{"compound": "ordered BaLaAs0.5P0.5", "space_group": "Imma", "method": "PET-OMAD-S (machine-learned potential)", "unit cell volume (24 atoms) [Å³]": 743.2}
{"compound": "Mo3FeS4", "space_group": "P-1", "method": "DFT (PBEsol)", "cell volume [Å³]": 255.7, "number of formula units Z": 2}
{"compound": "Mg2Y", "space_group": "P63/mmc", "method": "MACE-MPA-0 (machine-learned potential)", "unit cell volume (6 atoms) [Å³]": 159.3}
{"compound": "Sr2SiSe4", "space_group": "Ama2", "method": "r²SCAN+rVV10", "unit cell volume (28 atoms) [Å³]": 791.8}
{"compound": "Na2PtZrO5", "space_group": "Pnma", "method": "r2SCAN meta-GGA", "cell volume (Z = 4) [Å³]": 426.2}
{"compound": "Re2MnB2", "space_group": "P-3m1", "method": "r2SCAN meta-GGA", "unit cell volume (Z = 1) [Å³]": 56.45, "volume per atom [Å³]": 11.29}
{"compound": "ordered MgZr0.5Ti0.5O3", "space_group": "P4/mmm", "method": "r²SCAN+rVV10", "cell volume (10 atoms) [Å³]": 122.6, "volume per atom [Å³]": 12.26}
{"compound": "InAlPSb", "space_group": "Pmm2", "method": "HSE06 hybrid DFT", "unit-cell volume [Å³]": 216.4, "number of formula units Z": 2}
{"compound": "Ru4NiGe5", "space_group": "C2/m", "method": "DFT (PBEsol)", "unit-cell volume (20 atoms) [Å³]": 267.8, "volume per atom [Å³]": 13.39}
{"compound": "Ru3Pt2Ni", "space_group": "Cm", "method": "r2SCAN meta-GGA", "unit-cell volume [Å³]": 164.2, "number of formula units Z": 2}
{"compound": "Sc2Zn4AlGa3", "space_group": "C222", "method": "r2SCAN meta-GGA", "conventional cell volume [Å³]": 337.0, "number of formula units Z": 2, "volume per atom [Å³]": 16.85}
{"compound": "Sc5Zn2Te", "space_group": "I4/mcm", "method": "r2SCAN meta-GGA", "volume of the conventional unit cell (Z = 4) [Å³]": 679.7}
{"compound": "Sb2O5", "space_group": "C2/c", "method": "r2SCAN meta-GGA", "volume of the conventional unit cell (Z = 4) [Å³]": 324.0}
{"compound": "TaCu2In", "space_group": "Fm-3m", "method": "DFT (PBEsol)", "volume of the unit cell [Å³]": 240.7, "number of formula units Z": 4}
{"compound": "B2 LuAu", "method": "DFT (PBEsol)", "cell volume V (2 atoms) [Å³]": 42.09}
{"compound": "ReAl", "space_group": "P4/nmm", "method": "r2SCAN meta-GGA", "volume of the conventional unit cell [Å³]": 56.32, "number of atoms in the cell": 4, "volume per atom [Å³]": 14.08}
{"compound": "zinc blende BAs", "method": "r²SCAN, at 300 K with vibrations", "cell volume V [Å³]": 110.6, "number of formula units Z": 4}
{"compound": "WZ InP", "method": "GFN1-xTB (tight binding)", "unit cell volume (4 atoms) [Å³]": 106.8, "volume per atom [Å³]": 26.70}
{"compound": "CaMoN2", "space_group": "Pmmn", "method": "PET-OMat-S (machine-learned potential)", "cell volume V (8 atoms) [Å³]": 102.7}
{"compound": "HfTi2", "space_group": "P-62m", "method": "DFT (PBEsol)", "volume of the unit cell (Z = 2) [Å³]": 110.5}
{"compound": "SrSnO3", "space_group": "Imma", "method": "rigid-ion Morse (force field)", "unit cell volume (Z = 4) [Å³]": 267.7}
{"compound": "Rb12Zn17GeS24", "space_group": "C2", "method": "r2SCAN meta-GGA", "volume of the unit cell [Å³]": 2619, "number of formula units Z": 2}
{"compound": "WSeO6", "space_group": "P4mm", "method": "PET-OMAD-S (machine-learned potential)", "cell volume V (8 atoms) [Å³]": 104.1}
{"compound": "MgWRh2", "space_group": "P4/mmm", "method": "DFT (PBEsol)", "unit cell volume (4 atoms) [Å³]": 58.52}